Task: estimate the BEEF-vdW result for PdFe2Cu2Ni2 in P-1 (remark: doubtful: it includes the strain energy of another functional's geometry).
Answer: energy of mixing ΔE_mix (reference states: PdCu4Ni2 and PdFe4Ni2, both in space group P-1) 16.50 meV per atom